First-principles data

Cu2ReCl6 (space group R-3), (0001) surface, slab: large / the study of adsorption in HSE06 (starting from r2SCAN+rVV10's structures) / energy of adsorption of CO from the Heyd–Scuseria–Ernzerhof (HSE06) functional: -0.53 eV